DFT results

Within HSE06, gamma′-Ni<sub>3</sub>Al (+2.4% biaxial strain in the (110) plane) is found to have a lowest optical-branch frequency at the BZ center (negative for an imaginary mode) of 198.9 cm^-1. Within PBEsol, Ti4Ta4SiGe3 (space group Amm2) is found to have a lowest optical-branch frequency at the BZ center (negative for an imaginary mode) of -47.17 cm^-1. Within AM05, TiFeCoGa (space group F-43m, #216) is found to have a lowest optical-branch frequency at the BZ center (negative for an imaginary mode) of 248.7 cm^-1. Pd<sub>2</sub>AuSn<sub>2</sub> (space group P-3m1, #164) was studied in BEEF-vdW, where its lowest optical-branch frequency at the BZ center (negative for an imaginary mode) equals 58.54 cm^-1. Ca<sub>3</sub>GeO<sub>5</sub> (space group P-43m, #215) was studied in r2SCAN+D3(BJ)-ATM, where its lowest optical-branch frequency at the BZ center (negative for an imaginary mode) equals 150.4 cm^-1, its ε<sub>∞</sub> (isotropic average) equals 3.308, its n<sub>avg</sub> (long-wavelength limit, mean over directions) equals 1.819 and its double refraction (n<sub>e</sub> − n<sub>o</sub>) equals 0.000. Within MACE-MPA-0 (machine-learned potential), Hg3Zn4S5Se2 (space group R3m) is found to have a lowest optical-branch frequency at the BZ center (negative for an imaginary mode) of 15.04 cm^-1. Within r2SCAN+D3(BJ), KNaCdSe<sub>2</sub> (space group I-4m2, #119) (on the lattice of KNaCdTe2) is found to have a lowest optical-branch frequency at the BZ center (negative for an imaginary mode) of -37.59 cm^-1, an ε<sub>∞</sub> (isotropic average) of 4.476 and a n<sub>avg</sub> (long-wavelength limit, mean over directions) of 2.116. ordered Ga<sub>0.5</sub>Al<sub>0.5</sub>O (space group R-3m, #166) (-2.4% uniaxial strain along [1-100]) was studied in PBEsol, where its lowest optical-branch frequency at the BZ center (negative for an imaginary mode) equals 108.9 cm^-1.